* Zr6CN3(02-21) surface (R3, #146): r2SCAN+rVV10 surface energy 2.52 J/m²
* Rb2KHgInTeS3 (P21/c), (11-1) surface: r²SCAN surface energy 0.21 J/m²
* YCuSb2 (P4/nmm), (001) surface: r²SCAN surface energy 0.69 J/m²
* In2MgCu2S5(051) surface (C2221, #20): r2SCAN+rVV10 surface energy 0.72 J/m²
* Mg3PbO (Pm-3m), (221) surface: r2SCAN+rVV10 surface energy 0.93 J/m²
* ZrZnCaS4(111) surface (P4122, #91): r²SCAN (remark: perhaps lowered by a distortion) surface energy 0.59 J/m²
* W6BaBr3Cl11(01-12) surface (R3, #146): r²SCAN surface energy 0.12 J/m²
* SnAg2BeS4(100) surface (I-42m, #121), 13.1 Å film: r²SCAN surface energy 0.76 J/m²
* RbN2 (Immm), (10-1) surface: r²SCAN surface energy 0.27 J/m²
* CoMn(110) surface (Pm-3m, #221): r²SCAN surface energy 2.44 J/m²
* half-Heusler ScAuSn (F-43m), (331) surface: r²SCAN (remark: may be polar) surface energy 1.45 J/m²
* ordered Ga0.2Al0.8P0.2Sb0.8(100) surface (Imm2, #44), 6.4 Å film: HISS (remark: doubtful: it includes the strain energy of another functional's geometry) surface energy 0.72 J/m²
* Al2ZnNiIr2Zr3(010) surface (Amm2, #38), 18.3 Å film: BEEF-vdW (remark: doubtful: it includes the strain energy of another functional's geometry) surface energy 2.21 J/m²
* RhNbTaTi(110) surface (P4mm, #99), 9.0 Å film: LDA (remark: doubtful: it includes the strain energy of another functional's geometry) surface energy 2.56 J/m²
* SnInAg5(31-1) surface (C2/c, #15): r²SCAN surface energy 0.72 J/m²
* Sr8Sb4SeS (I-4), (100) surface: r2SCAN+rVV10 surface energy 0.62 J/m²
* NbHf3CN2(010) surface (Imm2, #44), 6.8 Å film: HSE06 (remark: doubtful: it includes the strain energy of another functional's geometry) surface energy 1.51 J/m²
* Mn3Ti2Ge(10-11) surface (P63/mmc, #194): r²SCAN surface energy 1.99 J/m²
* alpha-titanium monoxide(001) surface: PBEsol surface energy 1.65 J/m²
* Rh2LaB2(001) surface (I4/mmm, #139), another cut: PBEsol surface energy 1.59 J/m²
* MoSi(110) surface (P4/nmm, #129): r²SCAN surface energy 2.21 J/m²
* calcium ferrite-type CaAl2O4(001) surface: r²SCAN surface energy 1.73 J/m²
* CuLiSi2B12(11-23) surface (R3m, #160): r²SCAN surface energy 1.93 J/m²
* D03 GaFe3(100) surface: PBEsol surface energy 2.59 J/m²
* L21 InAu2Sm(111) surface, terminated by a half-occupied layer of In over Au: r²SCAN surface energy 1.05 J/m²
* Zn14Cu3Ca2(11-20) surface (R-3m, #166): r²SCAN surface energy 1.11 J/m²
* AgCuCdSiSe4 (I-4), (001) surface: r²SCAN surface energy 0.27 J/m²
* Al2NaGeAs(0001) surface (P3m1, #156): r2SCAN+rVV10 (remark: may be polar) surface energy 0.58 J/m²
* Zn2CuAg(100) surface (I-4m2, #119), 7.4 Å film: HSE06 (remark: doubtful: it includes the strain energy of another functional's geometry) surface energy 1.11 J/m²
* ZrSc2O5(011) surface (Cmcm, #63): r²SCAN surface energy 1.12 J/m²
* zirconium triselenide (ZrSe3) (P21/m, #11), (100) facet: r2SCAN+D4 surface energy 0.33 J/m²
* InAgZr2(110) surface (P4/mmm, #123), 6.6 Å film: vdW-DF-C09 (remark: doubtful: it includes the strain energy of another functional's geometry) surface energy 1.76 J/m²